MgCd₅ in P6̄2m, No. 189 was studied in DFT-r2SCAN, where its resistivity from phonons at 300 K (in the basal plane) equals 13.91 μΩ cm, its resistivity from phonons at 300 K (along c) equals 10.83 μΩ cm, its electron-phonon coupling constant λ equals 0.464 and its electrons' mean free path at 300 K equals 12.02 nm.
Sr₂WN₃ in P1̄, No. 2 was studied in DFT-r2SCAN, where its mean on site force constant (Sr) equals 98 N/m, its mean on site force constant (W) equals 689 N/m and its mean on site force constant (N) equals 224 N/m.